With r2SCAN meta-GGA, we obtain for the Sr0.6Nd0.4O1.2/4H-SiC interface (remark: a learned potential made the glass) an insulator density of 4.847 g/cm³ and an insulator's optical permittivity of 3.418.
Calculations on the Ta0.7In0.3O2.2/4H-SiC interface with r2SCAN meta-GGA (remark: a learned potential made the glass) yield an insulator density of 6.714 g/cm³ and an insulator's optical permittivity of 3.794.
With r2SCAN meta-GGA, we obtain for the Ga0.8Hf0.2O1.6/Ge interface (remark: a learned potential made the glass; this method failed its lab check) an insulator density of 5.862 g/cm³ and an insulator's optical permittivity of 3.481.
Calculations on the Si0.8Mg0.2O1.8/SiGe interface with r2SCAN meta-GGA (remark: a learned potential made the glass; this method failed its lab check) yield an insulator density of 2.245 g/cm³ and an insulator's optical permittivity of 2.160.
Calculations on the ZrxTi1−xO2 (x = 0.7)/4H-SiC interface with r2SCAN meta-GGA (remark: a learned potential made the glass) yield an insulator density of 4.862 g/cm³ and an insulator's optical permittivity of 4.776.
Calculations on the AlLuO3/InAs interface with r2SCAN meta-GGA (remark: a learned potential made the glass; this method failed its lab check) yield an insulator density of 6.543 g/cm³ and an insulator's optical permittivity of 3.216.
With r2SCAN meta-GGA, we obtain for amorphous Ta2O5 on Ge (remark: a learned potential made the glass; this method failed its lab check) an insulator density of 6.855 g/cm³ and an insulator's optical permittivity of 3.909.